Calculated properties

## thorium vanadium oxide (ThV2O7) (R-3m)
PBEsol, harmonic results
ratio of upper to lower edge frequency of the lowest phonon band gap (PBEsol, 1 if no gap): 1.04
PBEsol zero-point energy: 66.9 meV per atom
harmonic lattice entropy at 298 K from PBEsol phonons: 248 J/(mol K)
constant-volume heat capacity at 298 K (PBEsol, harmonic approximation): 189 J/(mol K)

## barium gold germanide (BaAu4Ge12) (Im-3)
a learned potential, quasi-harmonic to first order, at constant pressure, on a structure that the potential relaxed and DFT didn't results
heat capacity at constant pressure at 300 K by a learned potential: 410 J/(mol K)

## NiTa3S6 (P6322), double counting: fixed, kelvin: 600
PBEsol+DMFT at 600 K with a fixed double counting results
smaller of the magnetic-ion shares of the valence and conduction band edge states in DMFT, taken as 0 when no gap exists or a wide band sets it: 0.0 %
electronic heat capacity coefficient by DMFT: 34 mJ/(mol K²)

## AlB2-type vanadium diboride (VB2), at 10 GPa
GGA-PBEsol results
entropy at 298.15 K: 28.644 J/(mol K)
experiment: VB2 (P6/mmm) at ambient pressure: standard entropy = 7.2 cal/(mol K) (298 K)

## defect chalcopyrite zinc selenogallate (ZnGa2Se4)
GGA-PBEsol results
average linear CTE at room temperature: 8.630 ×10⁻⁶ K⁻¹
mode-averaged Grüneisen parameter at room temperature: 0.665
heat capacity Cp at room temperature: 165.90 J/(mol K)
entropy at 298.15 K: 253.82 J/(mol K)
experiment: ZnGa2Se4 (phase not stated): heat capacity = 166.6 J/(mol K) (300 K, smoothed values)

## Cs6GaBi3 intermetallic (P2_1/m)
PET-OMAD, quasi-harmonic to first order, at constant pressure, on a structure that the potential relaxed and DFT didn't results
heat capacity at constant pressure at 300 K by a learned potential: 263 J/(mol K)

## NaYS2 (R-3m), at 1 GPa
PET-OMAD-S (machine-learned potential) results
lowest ω_opt(Γ) (< 0 if imaginary): 133.2 cm⁻¹
average linear CTE at room temperature: 13.73 ×10⁻⁶ K⁻¹
in-plane (⊥ c) coefficient of linear thermal expansion at room temperature: 13.69 ×10⁻⁶ K⁻¹
linear thermal expansivity along c at room temperature: 13.80 ×10⁻⁶ K⁻¹
mode-averaged Grüneisen parameter at room temperature: 1.268
heat capacity Cp at room temperature: 94.08 J/(mol K)

## VRuRhZn intermetallic (P4/nmm)
r2SCAN, quasi-harmonic to first order, at constant pressure results
r2SCAN isobaric heat capacity at room temperature: 94.4 J/(mol K)

## ThRu2SiC (Cmcm)
PBEsol, quasi-harmonic to first order, at constant pressure results
constant-pressure heat capacity at room temperature calculated with PBEsol: 108.5 J/(mol K)

## TiPtSi (Pnma)
GGA-PBEsol results
lowest ω_opt(Γ) (< 0 if imaginary): 78.66 cm⁻¹
average linear CTE at room temperature: 7.561 ×10⁻⁶ K⁻¹
mode-averaged Grüneisen parameter at room temperature: 1.850
heat capacity Cp at room temperature: 67.02 J/(mol K)
entropy at 298.15 K: 80.07 J/(mol K)

## ThAsF (P4/nmm), temperature: 300
PET-OMat, anharmonic (SCPH), at 300 K, on a structure that the potential relaxed and DFT didn't results
volume at room temperature from SCPH with a machine-learned potential: 20.35 Å³ per atom
vibrational entropy at room temperature from SCPH with a machine-learning potential: 108.3 J/(mol K)

## RhAl (rhodium aluminide) (P6_3/mmc)
GGA-PBEsol results
lowest ω_opt(Γ) (< 0 if imaginary): 98.62 cm⁻¹
average linear CTE at room temperature: 9.789 ×10⁻⁶ K⁻¹
in-plane (⊥ c) coefficient of linear thermal expansion at room temperature: 13.21 ×10⁻⁶ K⁻¹
linear thermal expansivity along c at room temperature: 2.947 ×10⁻⁶ K⁻¹
mode-averaged Grüneisen parameter at room temperature: 1.964
heat capacity Cp at room temperature: 46.70 J/(mol K)

## NaCl-type scandium monoselenide (ScSe), at: L
r2SCAN+rVV10, harmonic results
ω_upper/ω_lower of the lowest phonon gap (r2SCAN, 1 if none): 1
r2SCAN-calculated energy of zero-point motion: 29.4 meV per atom
entropy of lattice vibrations at 298 K at the r2SCAN level: 69.4 J/(mol K)
frequency of the lowest-lying L-point phonon mode with the r²SCAN functional (negative if unstable): 55 cm⁻¹

## Ba2SrAl3Si3H3 (R3)
GGA-PBEsol results
average linear CTE at room temperature: 11.95 ×10⁻⁶ K⁻¹
mode-averaged Grüneisen parameter at room temperature: 1.148
heat capacity Cp at room temperature: 222.7 J/(mol K)
entropy at 298.15 K: 278.6 J/(mol K)

## antifluorite dilithium telluride (Li2Te) (Fm-3m)
GGA-PBEsol results
average linear CTE at room temperature: 23.23 ×10⁻⁶ K⁻¹
mode-averaged Grüneisen parameter at room temperature: 1.152
heat capacity Cp at room temperature: 68.76 J/(mol K)
entropy at 298.15 K: 88.92 J/(mol K)

## TmTl3 (Pm-3m)
PBEsol, quasi-harmonic to first order, at constant pressure results
constant-pressure heat capacity at room temperature calculated with PBEsol: 104.4 J/(mol K)